Simulation summary

RhFe3 (Pmmn) / MACE-MPA-0 (machine-learned potential) / cell volume V 102.6 Å³ / number of formula units Z 2
LaHO2 (P21/m) / DFT-PBEsol / unit cell volume (Z = 2) 104.6 Å³
SrAg2GeS3Se (P1) / hybrid DFT (HSE06) / unit cell volume (8 atoms) 189.2 Å³ / volume per atom 23.64 Å³
Ta3Ni (I-4, no. 82) / DFT-PBE / cell volume V 532.2 Å³ / number of formula units Z 8 / volume per atom 16.63 Å³
ZnSe (zinc selenide) (P42/mnm, no. 136) / vdW-DF-cx / conventional cell volume 197.1 Å³ / number of atoms in the cell 8
Ti4SnO10 (P-1, no. 2) / DFT (r2SCAN) / conventional cell volume 323.4 Å³ / number of formula units Z 2
scheelite scandium vanadate / PET-OMat-S (machine-learned potential) / cell volume V 260.0 Å³ / number of atoms in the cell 24 / volume per atom 10.83 Å³
Al2BN3 (Cmc21, no. 36) / DFT (r2SCAN) / unit cell volume 209.3 Å³ / number of atoms in the cell 24
Fe3Pt5Ni2 (P2/m) / BEEF-vdW / cell volume V (Z = 1) 140.0 Å³ / volume per atom 14.00 Å³
In2GaAlAs4 (I-4) / DFT (r2SCAN) / conventional cell volume 407.2 Å³ / number of atoms in the cell 16
SrBi2O4 (C2/m, no. 12) / r2SCAN+rVV10 / volume of the conventional unit cell 497.6 Å³ / number of formula units Z 4 / volume per atom 17.77 Å³
TaNbVN3 (P3, no. 143) / PET-OMat-S (machine-learned potential) / volume of the conventional unit cell (Z = 2) 130.5 Å³ / volume per atom 10.87 Å³
W3Ti (Pm-3n, no. 223) / PET-OMAD-S (machine-learned potential) / unit cell volume 126.8 Å³ / number of formula units Z 2
Ti3V3MoCo (R-3, no. 148) / DFT-PBEsol / unit cell volume (hexagonal axes, Z = 6) 671.6 Å³
CoSnO4 (Pbcn, no. 60) / r2SCAN+U+rVV10 / conventional cell volume (48 atoms) 510.2 Å³
SrRuCdH6 (R3m, no. 160) / WC / cell volume (hexagonal axes, 27 atoms) 286.9 Å³ / volume per atom 10.63 Å³
RbPt2CdIn (I-4m2) / DFT (r2SCAN) / cell volume V (Z = 2) 241.5 Å³
LuLa3O (Pm-3m, no. 221) / DFT-PBEsol / cell volume V 130.2 Å³ / number of formula units Z 1
Al7O3(PO4)5 (C2) / DFT (r2SCAN) / volume of the unit cell 896.7 Å³ / number of atoms in the cell 70
Be3In2O4 (I-42m, no. 121) / DFT (r2SCAN) / unit cell volume (Z = 4) 453.2 Å³
kesterite Cu2ZnGeTe4 / HISS / unit cell volume (Z = 2) 434.5 Å³ / volume per atom 27.15 Å³
TlCuMn3S4 (Cmme, no. 67) / DFT (r2SCAN) / unit cell volume 841.7 Å³ / number of formula units Z 4
HfTiNi2Si2 (Pmn21, no. 31) / DFT (r2SCAN) / volume of the unit cell 164.5 Å³ / number of atoms in the cell 12
Pt10GaPb (Pmmm, no. 47) / HISS / unit-cell volume 185.9 Å³ / number of atoms in the cell 12
V3Zn4 (P6/mmm) / hybrid DFT (HSE06) / conventional cell volume 100.6 Å³ / number of atoms in the cell 7 / volume per atom 14.37 Å³
NiAs-type PtSb / PET-OMAD-S (machine-learned potential) / volume of the conventional unit cell (4 atoms) 82.34 Å³ / volume per atom 20.59 Å³
Ru5InAl4 (P4/mmm) / DFT (LDA) / volume of the conventional unit cell 135.6 Å³ / number of formula units Z 1
La2Ni4P3 (I-4m2, no. 119) / DFT (r2SCAN) / unit cell volume 293.9 Å³ / number of formula units Z 2
Mg4Se3O (Pm-3m, no. 221) / PET-OMAD-S (machine-learned potential) / volume of the unit cell 143.6 Å³ / number of formula units Z 1 / volume per atom 17.95 Å³
Fe3Pd4Al8 (Pm-3m) / DFT (r2SCAN) / unit cell volume 210.6 Å³ / number of atoms in the cell 15 / volume per atom 14.04 Å³
K3Sr5Sm4AsS11 (Pmma, no. 51) / r2SCAN+rVV10 / conventional cell volume (48 atoms) 1282 Å³ / volume per atom 26.70 Å³
B2 PdCu (Pm-3m) / LAK / volume of the conventional unit cell (Z = 1) 28.56 Å³